Calculated properties

| crystal | method | result |
|---|---|---|
| P63/mmc Ti2GaC(10-10) on C2/m Al2O3(100) | r2SCAN+rVV10 | shortest nearest-neighbour distance across the interface 2.16 Å; potential step due to the interface dipole 1.25 eV |
| P3221 SiO2(10-10) on Cmc21 Mg2PN3(100) | r2SCAN+rVV10 | shortest nearest-neighbour distance across the interface 1.73 Å |
| Fm-3m ScSe (100)/Fm-3m LaN (100) interface | r2SCAN+rVV10 | shortest nearest-neighbour distance across the interface 2.02 Å; potential step due to the interface dipole 1.20 eV |
| Pm-3m YMg(110) on Pnma GdAlO3(001) | r2SCAN+rVV10 | shortest nearest-neighbour distance across the interface 2.12 Å; potential step due to the interface dipole 0.81 eV |